Computed values

According to r2SCAN+U, orthorhombic Lu₂Cu₂O₅ (Pna2₁) has a magnetic moment per formula unit of 0.00 μB. At the r²SCAN level, NiPd4Ag2 (Cmmm) shows a total spin moment per formula unit of 1.77 μB. At the r²SCAN level, hexagonal Ca₃Mg₂AgPb₃ (P6̄m2) shows a total spin moment per formula unit of 0.00 μB. According to r²SCAN, tetragonal BaMg₂Pb₂ (P4/nmm) has a magnetic moment per formula unit of 0.00 μB. According to vdW-DF2, monoclinic chlorotrifluorosilane (SiClF₃) (P2₁) has a magnetic moment of 0.00 μB per formula unit. At the r2SCANh level, monoclinic Na₂Mo₃Te₃O₁₆ (C2) shows a magnetic moment of 0.00 μB/formula unit. According to HSE06, hexagonal Nb₃Co₂In₃ (P6̄2m) (remark: another spin order may be lower) has a magnetic moment of 2.45 μB/formula unit. According to r²SCAN, monoclinic Ag₃B₂ (P2₁/c) has a magnetic moment per formula unit of 0.00 μB.